DFT results

- hcp Re: DFT-HSE06 elastic constant C<sub>33</sub> 759 GPa, elastic constant C<sub>44</sub> 149 GPa, elastic constant C<sub>66</sub> 213 GPa; vs experiment: C33 683 GPa (hexagonal, single crystal, 298 K), C44 162.5 GPa (single crystal, 298 K), C66 171.4 GPa (hexagonal, single crystal, 298 K)
- ZrOTe (#129): DFT-PBEsol elastic constant C<sub>33</sub> 36.52 GPa, elastic constant C<sub>44</sub> 17.45 GPa, Poisson's ratio (Voigt–Reuss–Hill average) 0.218
- SrCa<sub>3</sub>Zn<sub>2</sub> (#99): DFT-PBEsol elastic constant C<sub>33</sub> 35.43 GPa, elastic constant C<sub>44</sub> 16.20 GPa, Poisson's ratio (Voigt–Reuss–Hill average) 0.234, longitudinal acoustic velocity (polycrystalline average) 3.871 km/s, transverse sound velocity v<sub>t</sub> of the polycrystalline aggregate 2.282 km/s, θ<sub>D</sub>^el 241.1 K
- LaScNi<sub>4</sub>In<sub>2</sub> (#187): DFT-HSE06 elastic constant C<sub>33</sub> 122.0 GPa, elastic constant C<sub>44</sub> 26.84 GPa, Poisson's ratio (Voigt–Reuss–Hill average) 0.351, longitudinal acoustic velocity (polycrystalline average) 4.178 km/s, transverse sound velocity v<sub>t</sub> of the polycrystalline aggregate 2.000 km/s, θ<sub>D</sub>^el 256.4 K
- LaIrAl3 (I4mm): DFT-r2SCAN elastic constant C<sub>33</sub> 170.6 GPa, elastic constant C<sub>44</sub> 40.30 GPa, Poisson's ratio (Voigt–Reuss–Hill average) 0.319, longitudinal acoustic velocity (polycrystalline average) 4.715 km/s, transverse sound velocity v<sub>t</sub> of the polycrystalline aggregate 2.433 km/s, θ<sub>D</sub>^el 297.8 K
- Ta<sub>2</sub>AgPt<sub>5</sub> (#123): DFT-PBEsol elastic constant C<sub>33</sub> 405.9 GPa, elastic constant C<sub>44</sub> 140.0 GPa, Poisson's ratio (Voigt–Reuss–Hill average) 0.321, longitudinal acoustic velocity (polycrystalline average) 4.676 km/s, transverse sound velocity v<sub>t</sub> of the polycrystalline aggregate 2.403 km/s, θ<sub>D</sub>^el 321.4 K
- Hg<sub>3</sub>SnSeTe<sub>3</sub> (#123): DFT (LDA) elastic constant C<sub>33</sub> 120.9 GPa, elastic constant C<sub>44</sub> 18.24 GPa, Poisson's ratio (Voigt–Reuss–Hill average) 0.321, longitudinal acoustic velocity (polycrystalline average) 3.190 km/s, transverse sound velocity v<sub>t</sub> of the polycrystalline aggregate 1.639 km/s, θ<sub>D</sub>^el 183.3 K
- Hf<sub>4</sub>Ni<sub>3</sub>Zn (#123): DFT-r2SCAN elastic constant C<sub>33</sub> 197.0 GPa, elastic constant C<sub>44</sub> 47.16 GPa, Poisson's ratio (Voigt–Reuss–Hill average) 0.357, longitudinal acoustic velocity (polycrystalline average) 4.182 km/s, transverse sound velocity v<sub>t</sub> of the polycrystalline aggregate 1.974 km/s, θ<sub>D</sub>^el 261.1 K
- γ-CuBr: DFT-HSE06 elastic constant C<sub>33</sub> 50.2 GPa, elastic constant C<sub>44</sub> 17.2 GPa, elastic constant C<sub>66</sub> 17.2 GPa; vs experiment: C44 14.7 GPa
- Nb2CSe2 (R-3m): rVV10 elastic constant C<sub>33</sub> 59.78 GPa, elastic constant C<sub>44</sub> 10.87 GPa, Poisson's ratio (Voigt–Reuss–Hill average) 0.271
- Zn<sub>3</sub>Al<sub>2</sub>O<sub>6</sub> (#160): DFT-PBEsol elastic constant C<sub>33</sub> 325.9 GPa, elastic constant C<sub>44</sub> 49.40 GPa, Poisson's ratio (Voigt–Reuss–Hill average) 0.358, longitudinal acoustic velocity (polycrystalline average) 7.084 km/s, transverse sound velocity v<sub>t</sub> of the polycrystalline aggregate 3.328 km/s, θ<sub>D</sub>^el 509.8 K
- Hf<sub>2</sub>PtS<sub>6</sub> (#148): rev-vdW-DF2 elastic constant C<sub>33</sub> 34.65 GPa, elastic constant C<sub>44</sub> 10.13 GPa, Poisson's ratio (Voigt–Reuss–Hill average) 0.274, hole effective mass (harmonic mean over directions) 0.538 m₀
- Cs<sub>4</sub>KCuO<sub>2</sub>Se (#123): DFT-r2SCAN elastic constant C<sub>33</sub> 50.36 GPa, elastic constant C<sub>44</sub> 5.19 GPa, Poisson's ratio (Voigt–Reuss–Hill average) 0.335, longitudinal acoustic velocity (polycrystalline average) 2.873 km/s, transverse sound velocity v<sub>t</sub> of the polycrystalline aggregate 1.432 km/s, θ<sub>D</sub>^el 146.7 K
- MgCd<sub>3</sub>HgSe<sub>5</sub> (#160): DFT-PBEsol elastic constant C<sub>33</sub> 79.00 GPa, elastic constant C<sub>44</sub> 13.08 GPa, Poisson's ratio (Voigt–Reuss–Hill average) 0.365, longitudinal acoustic velocity (polycrystalline average) 3.526 km/s, transverse sound velocity v<sub>t</sub> of the polycrystalline aggregate 1.626 km/s, θ<sub>D</sub>^el 179.8 K
- BaAu2 (P6/mmm): DFT-PBEsol elastic constant C<sub>33</sub> 49.61 GPa, elastic constant C<sub>44</sub> 21.81 GPa, Poisson's ratio (Voigt–Reuss–Hill average) 0.345, longitudinal acoustic velocity (polycrystalline average) 2.678 km/s, transverse sound velocity v<sub>t</sub> of the polycrystalline aggregate 1.303 km/s, θ<sub>D</sub>^el 145.1 K
- monazite-type CePO<sub>4</sub>: RPBE elastic constant C<sub>33</sub> 96.1 GPa, elastic constant C<sub>44</sub> 40.4 GPa, elastic constant C<sub>66</sub> 40.4 GPa